Simulation summary

With r2SCAN meta-GGA, we obtain for Ni2RhGe (P21) a formation energy of -0.25 eV per atom. Calculations on GaCuCaBaO₃S (P4/nmm, tetragonal) with HSE06+D3 yield a calculated direct band gap of 2.46 eV, a calculated band-gap energy (incl. SOC) of 2.45 eV, a crystallographic density Dx of 5.78 g cm⁻³ and an E_hull (compound itself excluded from the hull) of 30 meV atom⁻¹. With HSE06 hybrid DFT, we obtain for Na3SbBr6 (P21/c) a calculated direct band gap of 3.80 eV and a calculated band-gap energy (incl. SOC) of 3.52 eV. With r²SCAN+rVV10, we obtain for UPa₃Cs₄Se₁₂ (Im3̄m, cubic) a V/N of 33.0 Å^3/atom. Calculations on PdNi₂Co₁₅ (P6̄2m, hexagonal) with r2SCAN meta-GGA yield a total magnetic moment per atom of 1.59 Bohr magnetons per atom. Calculations on SnAu₃Sr₂ (Pmm2, orthorhombic) with r2SCAN meta-GGA (remark: metallic, and in good metals electrons carry most of the heat) yield a K/G of 2.44, a longitudinal wave speed cL of 3.01 km s⁻¹, a shear wave velocity of 1.55 km s⁻¹, an average acoustic velocity of 1.74 km s⁻¹, a Debye temperature (ΘD) of 174 K and a minimum lattice thermal conductivity κ_min of 0.38 W m-1 K-1. With PET-OMat-S (machine-learned potential), we obtain for Al₆ZrY₂ (P6/mmm, hexagonal) a lowest q = 0 optical phonon frequency ν_opt (minus sign if imaginary) of 120.4 cm⁻¹. With r2SCAN meta-GGA, we obtain for In₄Pt₂YCa (Amm2, orthorhombic) an Y 4d PDOS per atom integrated over occupied states of 2.0, an occupied Y 4d band center relative to the Fermi level of -2.52 eV, a Pt 5d PDOS per atom integrated over occupied states of 9.1, an occupied Pt 5d band center relative to the Fermi level of -3.43 eV, an In 5s PDOS per atom integrated over occupied states of 1.1 and an occupied In 5s band center relative to the Fermi level of -5.99 eV. With r2SCAN meta-GGA, we obtain for MgLa₅ (P4/mmm, tetragonal) a bare plasma frequency ωpl of 2.95 eV, an rms electron group velocity at EF of 3.18 ×10⁵ m/s, an interconnect figure of merit ρλ of 19.1 ×10⁻¹⁶ Ω m², a ħω_p,min of 2.25 eV, a maximum plasma frequency of 3.24 eV and a resistivity–mean free path product along the best axis of 15.9 ×10⁻¹⁶ Ω m². Calculations on GaCdAgTe₃ (C222₁, orthorhombic) with HSE06 hybrid DFT yield a calculated electronic band gap of 1.22 eV. With r2SCAN meta-GGA, we obtain for BiIn₃Au₄Ba₂ (P4̄m2, tetragonal) a Fermi-level DOS including spin-orbit effects of 0.63 per eV per atom. With r2SCAN meta-GGA, we obtain for AuGeSi (Amm2, orthorhombic) a Vzz at the Ge nucleus of 11.9 ×10²¹ V/m², a germanium electric field gradient (EFG) asymmetry parameter of 0.23, a magnitude of the Ge quadrupole coupling constant of 56.4 MHz, a frequency of the uppermost Ge NQR line of 9.36 MHz, a Vzz at the Si nucleus of 3.37 ×10²¹ V/m² and a silicon electric field gradient (EFG) asymmetry parameter of 0.10. Calculations on the Al_Ge–Vac_O center in tetragonal GeO₂ with r2SCAN meta-GGA yield an E(+1/−1) - E_VBM of 1.95 eV. Calculations on Li₈Sb₂S (Immm, orthorhombic) with r2SCAN meta-GGA yield a formation energy relative to the convex hull of 51 meV atom⁻¹, a crystal binding energy relative to isolated atoms of 2.78 eV per atom, a crystallographic density Dx of 2.83 g cm⁻³ and a formation enthalpy with spin-orbit coupling of -0.900 eV per atom. Calculations on AgScV2O7 (C2) with r2SCAN meta-GGA yield an elastic constant C11 of 157 GPa, an elastic constant C12 of 70.8 GPa, an elastic constant C13 of 85.0 GPa, an elastic constant C22 of 105 GPa, an elastic constant C23 of 82.7 GPa and an elastic constant C33 of 158 GPa. Calculations on AlPt₂Sr₂ (C2/c, monoclinic) with r2SCAN meta-GGA yield a bare plasma frequency ωpl of 2.11 eV, an rms electron group velocity at EF of 3.88 ×10⁵ m/s, an interconnect figure of merit ρλ of 49.8 ×10⁻¹⁶ Ω m², a ħω_p,min of 1.66 eV, a maximum plasma frequency of 2.74 eV and a resistivity–mean free path product along the best axis of 33.5 ×10⁻¹⁶ Ω m².